Crystal; Space group; Method; Result
K2CuAuCl6; C2/m; r2SCAN+rVV10; "cell volume V 519.0 Å³; number of atoms in the cell 20; volume per atom 25.95 Å³"
LaTaO₄; P-4m2; MACE-MPA-0 (machine-learned potential); "cell volume V 75.77 Å³; number of formula units Z 1"
Y₂IrSi; Amm2; PET-OMAD-S (machine-learned potential); "cell volume V 171.2 Å³; number of formula units Z 2; volume per atom 21.40 Å³"
body-centered cubic W; -; PBE; "cell volume V (2 atoms) 32.23 Å³; volume per atom 16.11 Å³"
K₇Ti₇SbTe₁₃; P1; r2SCAN; "cell volume V 851.2 Å³; number of formula units Z 1; volume per atom 30.40 Å³"
Nb₁₅MoB₁₆; Cmm2; r2SCAN; "cell volume V 725.8 Å³; number of formula units Z 2"
Ru₂PdAl₂; Fmm2; AM05; "cell volume V 270.0 Å³; number of formula units Z 4"
NaSn₆Ge₂₄MoTe₃₂; Cm; r2SCAN+rVV10; "cell volume V (Z = 2) 3616 Å³; volume per atom 28.25 Å³"
LiScC; F-43m; SCAN; "cell volume V (Z = 4) 149.2 Å³; volume per atom 12.43 Å³"
LiMnP; Pnma; r2SCAN; cell volume V (12 atoms) 194.6 Å³
LaMgIn₃; I-4m2; r2SCAN; "cell volume V (Z = 2) 267.4 Å³; volume per atom 26.74 Å³"
beta-NbNO; -; PBEsol; "cell volume V 126.5 Å³; number of atoms in the cell 12; volume per atom 10.54 Å³"
Sn₂GePb₇; Imm2; LDA; "cell volume V 695.0 Å³; number of formula units Z 2; volume per atom 34.75 Å³"
K3AlSb2; Ibam; r2SCAN+rVV10; "cell volume V 885.6 Å³; number of atoms in the cell 24; volume per atom 36.90 Å³"
ilmenite-type MgGeO₃; R-3; revPBE+D3; cell volume V (hexagonal axes, 30 atoms) 299.8 Å³
SrAgPdSi₂; I-4m2; PBEsol; "cell volume V (10 atoms) 187.1 Å³; volume per atom 18.71 Å³"
Nb₃W; Cmme; r2SCAN; "cell volume V (Z = 8) 557.4 Å³; volume per atom 17.42 Å³"
ScAlO₃; R3c; SevenNet-0 (machine-learned potential); "cell volume V (hexagonal axes, 30 atoms) 301.8 Å³; volume per atom 10.06 Å³"
LiNi₃O₄; C2/m; r2SCAN+U; cell volume V (Z = 4) 282.2 Å³
CrWF₇; P-1; r2SCAN+U+rVV10; "cell volume V 477.7 Å³; number of atoms in the cell 36"
NaSb₃O₈; R-3; r2SCAN; "cell volume V (hexagonal axes) 400.0 Å³; number of atoms in the cell 36; volume per atom 11.11 Å³"
NiAl₇; Cmmm; PBE; "cell volume V 247.6 Å³; number of atoms in the cell 16; volume per atom 15.48 Å³"
double perovskite Ca₂AlTaO₆; -; HSE06; "cell volume V 221.2 Å³; number of formula units Z 2"
TaNbRu; I4mm; HSE06; "cell volume V 98.18 Å³; number of atoms in the cell 6; volume per atom 16.36 Å³"
Tl-1201 (TlBa₂CuO₅); -; r2SCAN; "cell volume V (Z = 1) 138.1 Å³; volume per atom 15.34 Å³"
Cs₃Bi₂(PO₄)₃; C2/c; r2SCAN; cell volume V (Z = 4) 1325 Å³
BeTe; Fm-3m; GFN1-xTB (tight binding); cell volume V (Z = 4) 139.3 Å³
Y₃Zn₂Ga₄; C2/m; r2SCAN; "cell volume V 363.8 Å³; number of atoms in the cell 18"
Mg3Sr; Fm-3m; rSCAN; "cell volume V 455.7 Å³; number of formula units Z 4"
PbSiGe₂; P-4m2; PBEsol; "cell volume V (4 atoms) 103.4 Å³; volume per atom 25.84 Å³"
WHfS₃Se; P3m1; LDA; "cell volume V 115.4 Å³; number of atoms in the cell 6"
SbF4; P1; rev-vdW-DF2; "cell volume V 150.9 Å³; number of atoms in the cell 10"